First-principles data

According to r2SCAN+rVV10, S4TeZr [P2/m] has a cell volume V of 143.2 Å³ and a number of formula units Z of 1. According to r²SCAN, Al4Au8Ca3Sr [Imm2] has a volume of the unit cell of 694.7 Å³, a number of formula units Z of 2 and a volume per atom of 21.71 Å³. According to PBE+D3, AuGa2 [Fm-3m] has a cell volume V (12 atoms) of 227.9 Å³ and a volume per atom of 18.99 Å³. According to r²SCAN, CoHfF6 [Fm-3m] has a unit cell volume (Z = 4) of 520.6 Å³. According to PBEsol, AlInN4Sc2 [R-3m] has a unit cell volume (hexagonal axes) of 259.1 Å³, a number of formula units Z of 3 and a volume per atom of 10.79 Å³. At the PBEsol level, CoGaNi2 [P4/mmm] shows a conventional cell volume of 44.07 Å³ and a number of formula units Z of 1. According to PBEsol, KO6Pd3 [Cmcm] has a unit cell volume (40 atoms) of 620.4 Å³. According to AM05, Cs2VI3F [Immm] has a unit cell volume of 507.4 Å³ and a number of atoms in the cell of 14.